Crystal & Space group & Method & Result \\
\hline
triclinic ZnP & P$\bar{1}$ & r²SCAN & root-mean-square displacement of Zn along one axis at 0 K 0.051 Å; root-mean-square displacement of P along one axis at 0 K 0.051 Å \\
hexagonal Sr$_5$Bi$_3$ & P6$_3$/mcm & r2SCAN+rVV10 & root-mean-square displacement of Sr along one axis at 0 K 0.049 Å; root-mean-square displacement of Bi along one axis at 0 K 0.037 Å \\
tetragonal CaMgSe$_2$ & P4/mmm & r²SCAN & root-mean-square displacement of Ca along one axis at 0 K 0.050 Å; root-mean-square displacement of Mg along one axis at 0 K 0.073 Å; root-mean-square displacement of Se along one axis at 0 K 0.046 Å \\
AgGaTeSe & Cc & r2SCAN+rVV10 & root-mean-square displacement of Ag along one axis at 0 K 0.054 Å; root-mean-square displacement of Ga along one axis at 0 K 0.046 Å; root-mean-square displacement of Te along one axis at 0 K 0.042 Å; root-mean-square displacement of Se along one axis at 0 K 0.046 Å \\
hexagonal Ce$_3$(BO$_3$)$_2$Cl$_3$ & P6$_3$/m & r2SCAN+U & root-mean-square displacement of Ce along one axis at 0 K 0.036 Å; root-mean-square displacement of B along one axis at 0 K 0.053 Å; root-mean-square displacement of O along one axis at 0 K 0.062 Å; root-mean-square displacement of Cl along one axis at 0 K 0.058 Å \\
MgSiO3 & Pbcn & r²SCAN & root-mean-square displacement of Mg along one axis at 0 K 0.050 Å; root-mean-square displacement of Si along one axis at 0 K 0.040 Å; root-mean-square displacement of O along one axis at 0 K 0.055 Å \\
tetragonal MgInAlTe$_4$ & I$\bar{4}$ & r2SCAN+rVV10 & root-mean-square displacement of Mg along one axis at 0 K 0.063 Å; root-mean-square displacement of In along one axis at 0 K 0.044 Å; root-mean-square displacement of Al along one axis at 0 K 0.055 Å; root-mean-square displacement of Te along one axis at 0 K 0.043 Å \\
rhombohedral RhTe$_6$Br$_3$ & R$\bar{3}$c & r2SCAN+rVV10 & root-mean-square displacement of Rh along one axis at 0 K 0.035 Å; root-mean-square displacement of Te along one axis at 0 K 0.040 Å; root-mean-square displacement of Br along one axis at 0 K 0.060 Å \\
rhombohedral Sr$_2$MnPdO$_6$ & R$\bar{3}$ & r2SCAN+U & root-mean-square displacement of Sr along one axis at 0 K 0.039 Å; root-mean-square displacement of Mn along one axis at 0 K 0.036 Å; root-mean-square displacement of Pd along one axis at 0 K 0.028 Å; root-mean-square displacement of O along one axis at 0 K 0.061 Å \\
Ni3VO4(AsO4) & C2/m & r2SCAN+U & root-mean-square displacement of Ni along one axis at 0 K 0.039 Å; root-mean-square displacement of V along one axis at 0 K 0.036 Å; root-mean-square displacement of As along one axis at 0 K 0.033 Å; root-mean-square displacement of O along one axis at 0 K 0.054 Å \\
Sr2PbO4-type Mn$_2$GeO$_4$ & - & r2SCAN+U & root-mean-square displacement of Mn along one axis at 0 K 0.042 Å; root-mean-square displacement of Ge along one axis at 0 K 0.033 Å; root-mean-square displacement of O along one axis at 0 K 0.053 Å \\
monoclinic TiSe$_3$ & P2$_1$/m & r2SCAN+rVV10 & root-mean-square displacement of Ti along one axis at 0 K 0.043 Å; root-mean-square displacement of Se along one axis at 0 K 0.044 Å \\
orthorhombic Rb$_2$S$_3$ & Cmc2$_1$ & r2SCAN+rVV10 & root-mean-square displacement of Rb along one axis at 0 K 0.055 Å; root-mean-square displacement of S along one axis at 0 K 0.063 Å \\
orthorhombic CrUO$_4$ & Pbcn & r2SCAN+U & root-mean-square displacement of Cr along one axis at 0 K 0.036 Å; root-mean-square displacement of U along one axis at 0 K 0.025 Å; root-mean-square displacement of O along one axis at 0 K 0.056 Å \\
LuAsO4 & I41/amd & r²SCAN & root-mean-square displacement of Lu along one axis at 0 K 0.029 Å; root-mean-square displacement of As along one axis at 0 K 0.033 Å; root-mean-square displacement of O along one axis at 0 K 0.058 Å \\
orthorhombic Ba$_2$CaBi$_2$ & Cmc2$_1$ & r2SCAN+rVV10 & root-mean-square displacement of Ba along one axis at 0 K 0.045 Å; root-mean-square displacement of Ca along one axis at 0 K 0.055 Å; root-mean-square displacement of Bi along one axis at 0 K 0.039 Å \\
rhombohedral KYTe$_2$ & R$\bar{3}$m & r2SCAN+rVV10 & root-mean-square displacement of K along one axis at 0 K 0.064 Å; root-mean-square displacement of Y along one axis at 0 K 0.043 Å; root-mean-square displacement of Te along one axis at 0 K 0.040 Å \\
tetragonal CuHg$_2$GaSe$_4$ & I$\bar{4}$2m & r2SCAN+rVV10 & root-mean-square displacement of Cu along one axis at 0 K 0.055 Å; root-mean-square displacement of Hg along one axis at 0 K 0.047 Å; root-mean-square displacement of Ga along one axis at 0 K 0.046 Å; root-mean-square displacement of Se along one axis at 0 K 0.044 Å \\
Sr₄CoTaO₈ & Cmmm & r2SCAN+U & root-mean-square displacement of Sr along one axis at 0 K 0.039 Å; root-mean-square displacement of Co along one axis at 0 K 0.033 Å; root-mean-square displacement of Ta along one axis at 0 K 0.026 Å; root-mean-square displacement of O along one axis at 0 K 0.057 Å \\
tetragonal Cu$_2$BeGeS$_4$ & I$\bar{4}$2m & r²SCAN & root-mean-square displacement of Cu along one axis at 0 K 0.051 Å; root-mean-square displacement of Be along one axis at 0 K 0.070 Å; root-mean-square displacement of Ge along one axis at 0 K 0.040 Å; root-mean-square displacement of S along one axis at 0 K 0.048 Å \\
zeta-Ti$_4$N$_3$ & - & r²SCAN & root-mean-square displacement of Ti along one axis at 0 K 0.038 Å; root-mean-square displacement of N along one axis at 0 K 0.049 Å \\
Rb6AuI3Br2 & C2/m & r2SCAN+rVV10 & root-mean-square displacement of Rb along one axis at 0 K 0.058 Å; root-mean-square displacement of Au along one axis at 0 K 0.051 Å; root-mean-square displacement of I along one axis at 0 K 0.053 Å; root-mean-square displacement of Br along one axis at 0 K 0.059 Å \\
K2PbO3 & P63/mcm & r²SCAN & root-mean-square displacement of K along one axis at 0 K 0.056 Å; root-mean-square displacement of Pb along one axis at 0 K 0.030 Å; root-mean-square displacement of O along one axis at 0 K 0.060 Å \\
monoclinic Ca$_7$CuPt$_2$O$_{12}$ & C2 & r²SCAN & root-mean-square displacement of Ca along one axis at 0 K 0.047 Å; root-mean-square displacement of Cu along one axis at 0 K 0.042 Å; root-mean-square displacement of Pt along one axis at 0 K 0.026 Å; root-mean-square displacement of O along one axis at 0 K 0.058 Å \\